Simulation summary

formula & symmetry & system & theory & remark & result \\
\hline
BaGa2GeSe6 & P1 & electrons & r2SCAN + SOC & - & Seebeck coefficient at 300 K (doping 1e+18 per cm³) -602 μV/K; Seebeck coefficient at 300 K (doping 1e+19 per cm³) -405 μV/K; Seebeck coefficient at 300 K (doping 1e+20 per cm³) -212 μV/K; Seebeck coefficient at 300 K (doping 1e+21 per cm³) -59 μV/K \\
wurtzite AlP & - & (10$\bar{1}$0) facet & r2SCAN+rVV10 & - & surface ionization energy 5.91 eV \\
RbAu2PS4 & I222 & - & r2SCAN+rVV10 & - & electron density of states mass 0.95 m_e; effective density of conduction states at 300 K 2.3e+19 per cm³; distance to the next conduction band 0.81 eV; hole mass 0.62 m_e; hole density of states mass 0.73 m_e; effective density of valence states at 300 K 1.6e+19 per cm³ \\
Co3 Cu1 Nb1 Ta1 & #160 & - & vdW-DF2 & - & formation energy -0.06 eV/atom \\
Br2 Cl4 Cs2 S1 & #139 & - & HLE16 & - & electron effective mass 1.37 m_e \\
amorphous Ge36As33Se31 & - & - & r2SCAN with HSE06's shift & a learned potential made the glass; this method failed a lab check: Tauc gap, between like materials & calculated Tauc gap 0.681 eV \\
Cl2 O2 Pm1 Sm1 & #99 & - & r2SCAN shifted to the HSE06 gap & - & refractive index at long wavelengths 1.99; electronic permittivity 3.95; refractive index at 589 nm 2.02; birefringence at long wavelengths 0.040; birefringence at 589 nm 0.042; Abbe number 44 \\
Al1 Rh1 Ti2 & #139 & - & r2SCAN meta-GGA & - & magnetic moment 0.00 μB/atom \\